Calculated properties

| crystal | symmetry | theory | remark | total magnetic moment [μB per formula unit] |
|---|---|---|---|---|
| LiZnTiWO6 | R3 | r2SCAN+rVV10 | the magnetic order is undecided | 0.00 |
| YNbRu2 | Fm-3m | r²SCAN | - | 0.00 |
| Hf2TiVN4 | P2/m | PBE | - | 0.00 |
| Y2ScN3 | Immm | r²SCAN | - | 0.00 |
| rock-salt vanadium monohydride | Fm-3m | r²SCAN | - | 0.13 |
| thallium(III) sulfide | R-3m | r2SCAN+rVV10 | - | 0.00 |
| Ca3Ni2Ga7 | R-3m | PBE | - | 0.00 |
| WSiO5 | C2/c | r²SCAN | - | 0.00 |
| RuCoPtNi | Pmmm | vdW-DF-cx | another spin order may be lower | 2.31 |
| PrY3H6 | R-3m | r2SCANh | 4f moments left out; the magnetic order is undecided | 0.43 |
| FePtAs | P-62m | PBEsol | another spin order may be lower | 2.78 |
| Sr2NiTeO6 | I4/m | PW91+U | not the ground state | 2.01 |
| Mn6Pt5Cu | Pmmm | PBEsol | another spin order may be lower | 25.57 |
| thallium hexafluoroaluminate | I4/mmm | HSE06 | - | 0.00 |
| (C4H4N2)(Br2) | Immm | r2SCAN+D4 | - | 0.00 |
| K4OBr2 | I4/mmm | r2SCAN+rVV10 | - | 0.00 |
| Ti3Pd2Zn | P4mm | HSE06 | - | 1.41 |
| TaCo2Al5 | I4/mmm | r²SCAN | - | 0.00 |
| double perovskite Sr2CdWO6 | P21/c | r2SCAN+rVV10 | - | 0.00 |
| Cu2O(SO4) | C2/m | rev-vdW-DF2 | in its own antiferromagnetic order | 0.00 |
| EuTiO3 | I4/mcm | HSE06 | other calculations of this phase find no net moment | 7.0 |
| Fe8Co2Ge | P-1 | r²SCAN | - | 24.58 |
| MnCrAsO6 | P312 | r²SCAN | - | 0.00 |
| Mn9O10 | P2 | r2SCAN+U | - | 0.00 |
| CuCrCl3Br | P1 | r2SCANh | not the ground state | 0.00 |
| chromium(III) sulfide | C2/m | r²SCAN | - | 0.00 |
| Li2BaCaBi2 | P-3m1 | r2SCAN+rVV10 | - | 0.00 |
| HfGe2O6 | C2/c | HSE06 | - | 0.00 |
| calcium monofluoride | P4/nmm | r2SCAN+rVV10 | - | 0.00 |
| VSeS | P-6m2 | PBE+D3(BJ) | another spin order may be lower | 0.82 |
| Ti5OsNb18O36 | P3 | r2SCAN+U | the magnetic order is undecided | 2.00 |
| Ti2PdAl3 | P63/mmc | r²SCAN | - | 2.61 |